DFT results

At the PBEsol+DMFT level, rhombohedral N3TaV2 in R32 shows a Sommerfeld coefficient of 1.128 mJ/(mol K²).
At the PBEsol+DMFT level, orthorhombic GeNi in Pnma shows a Sommerfeld coefficient of 1.422 mJ/(mol K²).
According to PBEsol+DMFT, a sheet of Ni3GeTe2 (two layers, turned 180°, Te over Ge) has a Sommerfeld coefficient of 9.000 mJ/(mol K²).
According to PBEsol+DMFT, monoclinic MoTe6V2 in C2/m (uniaxial strain ε = -2.25% along [010]) has a Sommerfeld coefficient of 11.745 mJ/(mol K²).